With r2SCAN+U and PBEsol+U, we obtain for Fe2O5P (C2/c) a static dielectric constant of 26.8.
Calculations on H4PbNCl3 (R3) (at 4 GPa) with DFT-PBEsol yield a static dielectric constant of 10.0.
With DFT-PBEsol, we obtain for Nb2Ca3O8 (R-3m) a static dielectric constant of 43.3. When Nb2Ca3O8 (phase not stated) is measured, the static permittivity is 38 (ceramic, at 5.9 GHz).
With DFT-r2SCAN, we obtain for ScGaZnO4 (R3m) a static dielectric constant of 14.5.
Calculations on IrSrCsH6 (F-43m) with DFT-PBEsol yield a static dielectric constant of 13.2.
Calculations on EuIr2P2 (P3221) with r2SCAN and PBEsol+U yield a static dielectric constant of 49.5.
Calculations on CuZnW2O8 (P1) with r2SCAN and HSE06 yield a static dielectric constant of 16.2.
With DFT-r2SCAN, we obtain for tetragonal beta-bismuth oxide a static dielectric constant of 34.1. Measurements on Bi2O3 (P21/c) find a static permittivity of 18.2 (298 K, at 2 MHz).
Calculations on CaIrF6 (R-3) with r2SCAN and HSE06 yield a static dielectric constant of 4.8.
Calculations on Mo2WSe2S4 (P3m1) with r2SCAN and r2SCAN+rVV10 yield a static dielectric constant of 11.4.
Calculations on bixbyite indium oxide (Ia-3) with PBE+D3 yield a static dielectric constant of 11.6.
With DFT-r2SCAN, we obtain for SrLaGa3O7 (Cmm2) a static dielectric constant of 12.1. In the lab, SrLaGa3O7 (P-421m) shows a static permittivity of 8.88 (single crystal, along c, 300 K, microwave frequency).
With DFT-PBEsol, we obtain for LiAgPb2I6 (R3) (at 6 GPa) a static dielectric constant of 14.7.
Calculations on Cs2B12Br12 (R-3) with r2SCAN and r2SCAN+rVV10 yield a static dielectric constant of 4.2.
With DFT-HSE06, we obtain for SrBiO3 (P21/c) a static dielectric constant of 32.6.
Calculations on potassium lanthanum sulfide (P6_3/mmc) with r2SCAN+D3(BJ)-ATM yield a static dielectric constant of 11.6.
With r2SCAN and r2SCAN+rVV10, we obtain for BiSe2 (C2/m) a static dielectric constant of 52.1.
With DFT-r2SCAN, we obtain for VCa3N3 (Cmcm) a static dielectric constant of 17.6.
Calculations on Cu3KSSe (P3m1) with DFT-PBEsol yield a static dielectric constant of 8.5.
With DFT-PBEsol, we obtain for cadmium orthosilicate (I4/mmm) a static dielectric constant of 27.2.
Calculations on PdSrF6 (Fm-3m) with DFT-r2SCAN yield a static dielectric constant of 4.2.
With r2SCAN and HSE06, we obtain for PdBiTeO6 (P-31c) a static dielectric constant of 22.3.
With DFT-PBEsol, we obtain for barium aluminum niobate (Fm-3m) a static dielectric constant of 25.6.
Calculations on RuBa2F8 (C2/m) with r2SCAN and HSE06 yield a static dielectric constant of 6.3.